r²SCAN+rVV10 with HSE06 band edges predicts that antisite tin on the magnesium sublattice (Sn_Mg) in Mg₄SnSe₆ in #9 (4a site at x = 0.13, y = 0.1, z = 0.79, growth conditions giving the lowest defect formation energy) (remark: further charges may be stable) has a formation energy at the VBM for charge state +2 of -1.49 eV, a formation energy at the VBM for charge state +1 of -0.72 eV and a formation energy at the VBM for charge state 0 of 0.33 eV.

r²SCAN+rVV10 gives a TaC(100)/triclinic HfZrO₄(001) [baddeleyite (001)] junction a minimum atom–atom distance between film and substrate of 2.02 angstrom and a dipole-induced potential shift at the interface of -0.866 eV.

r²SCAN+U+rVV10 predicts that MoF5 in C2/c has an average Bader charge of Mo of 2.99 e and an average Bader charge of F of -0.60 e.

DFT-r2SCAN gives Zr5Ga2Si2 in Cmce a Re εr at 633 nm wavelength of 4.5 and an imaginary part of the dielectric function at 633 nm of 20.

HSE06+SOC predicts that the interface of Al₀.₁₂₅Ga₀.₈₇₅As₀.₈₁₂₅P₀.₁₈₇₅ with In₀.₂₅Ga₀.₇₅As₀.₃₁₂₅P₀.₆₈₇₅ on In₀.₂₅Ga₀.₇₅P(001) has a conduction band step from Al₀.₁₂₅Ga₀.₈₇₅As₀.₈₁₂₅P₀.₁₈₇₅ to In₀.₂₅Ga₀.₇₅As₀.₃₁₂₅P₀.₆₈₇₅ of -0.045 eV, a valence band step from In₀.₂₅Ga₀.₇₅As₀.₃₁₂₅P₀.₆₈₇₅ to Al₀.₁₂₅Ga₀.₈₇₅As₀.₈₁₂₅P₀.₁₈₇₅ of 0.136 eV, a calculated band gap Eg of Al₀.₁₂₅Ga₀.₈₇₅As₀.₈₁₂₅P₀.₁₈₇₅ of 1.743 eV and a calculated band gap Eg of In₀.₂₅Ga₀.₇₅As₀.₃₁₂₅P₀.₆₈₇₅ of 1.833 eV.

DFT-PBEsol gives ScGaZnO₄ in #160 (constrained to the InGaZnO₄ lattice) a calculated Eg of 2.23 eV.

r²SCAN+rVV10 gives P4/nmm ZrSiSe(001) on Fm-3m Cu(110), fit 4 an ideal work of separation of 1.40 J/m^2, a minimum atom–atom distance between film and substrate of 2.30 angstrom and a V_CPD of 0.389 eV.

DFT-r2SCAN predicts that Sr₃CaF₈ in #139 has a stiffness matrix element C11 of 136 GPa, a stiffness matrix element C12 of 48.5 GPa, a stiffness matrix element C13 of 48.2 GPa, a stiffness matrix element C33 of 136 GPa, a stiffness matrix element C44 of 32.6 GPa and a stiffness matrix element C66 of 32.4 GPa.

DFT-r2SCAN gives Sr₂CaPt₄Sb₃ in #115 a strontium 4d density of states at the Fermi energy per eV per strontium atom of 0.39, a calcium 3d density of states at the Fermi energy per eV per calcium atom of 0.23, a platinum 5d density of states at the Fermi energy per eV per platinum atom of 0.32, an antimony 5s density of states at the Fermi energy per eV per antimony atom of 0.049 and an antimony 5p density of states at the Fermi energy per eV per antimony atom of 0.44.

r²SCAN+rVV10 with HSE06 band edges predicts that sulfur-site chlorine (Cl_S) in KCuS in #62 has a (1+/1-) transition level above the valence band of 1.85 eV and a (1+/1-) transition level below the conduction band of 1.09 eV.

r²SCAN+rVV10 gives C₁₄H₈Cl₅O₃PS in #2 a density of states effective mass for electrons of 4.4 m_e, a CB effective density of states at 300 K of 2.3e+20 cm^-3, an energy difference between the first and second conduction bands of 0.05 eV, an effective mass of holes of 4.7 m_e, a hole DOS effective mass of 5.6 m_e and a valence band effective density of states Nv at 300 K of 3.4e+20 cm^-3.

SevenNet-l3i5 (machine-learned potential) predicts that ScNiGa in #74 has a volume per atom of 15.5 Å³ per atom.